First-principles data

We ran r2SCAN+rVV10 on Pt2S2SeTe (Cm) and found that its mean distance d_avg of the 6 nearest atoms from the Pt site is 2.510 angstrom. We ran r2SCAN+rVV10 on CaMn₈S₁₆ (P-3m1) (for T = 300 K) and found that its phonon frequency below which 50% of the heat is carried is 71 1/cm and its phonon frequency below which 90% of the heat is carried is 163 1/cm.